r2SCAN predicts that intermetallic Nb12PtAu3 (space group No. 47) has a unscreened plasma energy of free electrons of 2.80 eV, a least unscreened plasma energy over polarisations of 2.63 eV, a lowest plasmon of 13.81 eV, a plasmonic quality −ε1/ε2 at 633 nm of 0.20, a sunlight absorbed by an opaque piece of 32 % and a daylight through a 10 nm film of 13 %. r²SCAN with HSE06 band edges gives PdRu/a-HfSiO4 (remark: a learned potential made the glass; doubtful) a hole barrier of 3.959 eV. r2SCAN predicts that Y3ZnS2 (yttrium zinc sulfide) (space group No. 71) has a unscreened plasma energy of free electrons of 3.25 eV, a least unscreened plasma energy over polarisations of 3.01 eV, a lowest plasmon of 15.55 eV, a sunlight absorbed by an opaque piece of 53 %, a daylight through a 10 nm film of 36 % and a width of hyperbolic range of 0.00 eV. r²SCAN+rVV10 gives In2ZnP2Te (space group No. 44) a density of 5.11 g/cm³, an energy above competing phases of 5 meV/atom and a cohesive energy of 3.17 eV/atom. r2SCAN gives intermetallic ScTi4Co5 (space group No. 123) a field gradient Vzz (Sc) of -1.67 ×10²¹ V/m², a field gradient's asymmetry (Sc) of 0.00, a quadrupole coupling size (Sc) of 8.88 MHz and a highest NQR line (Sc) of 1.90 MHz. r2SCAN predicts that HfTiW14 (space group Cmmm) has a colour CIELAB (L*) of 80, a colour CIELAB (a*) of 1, a colour CIELAB (b*) of 3 and a colour CIELAB (C*) of 3. r2SCAN predicts that CuZnAuO4 (space group Imma) has a gap slope with pressure of 28.0 meV/GPa, a computed gap slope with log volume of -1.57 eV, a computed least direct gap slope with log volume of 0.12 eV and a hydrostatic bulk modulus of 56.2 GPa. PET-MAD-S 1.6 (machine-learned potential) gives MgSr2PdO5 (magnesium strontium palladium oxide) (space group No. 71) (remark: without LO-TO splitting) a top optical phonon of 752 cm-1. r²SCAN with HSE06 band edges predicts that the Se vacancy (V_{Se}) in chalcopyrite silver aluminium selenide has a unpaired electrons (charge +2) of 0.00, a unpaired electrons (charge 0) of 0.00 and a unpaired electrons (charge -1) of 1. r2SCAN gives Pd5AuAl (space group P4/mmm) a resistivity times mean free path along worst axis of 15.2 ×10⁻¹⁶ Ω m². r2SCAN gives MoWFe8 (space group Cmmm) a volume of 12.4 Å³/atom. r²SCAN with spin–orbit coupling predicts that gold(II) sulfate (AuSO4) (space group No. 2) has a valence spin splitting of 0.00 meV, a valence spin splitting coefficient α of 0.00 eV Å, a conduction spin splitting of 0.00 meV and a conduction spin splitting coefficient α of 0.00 eV Å.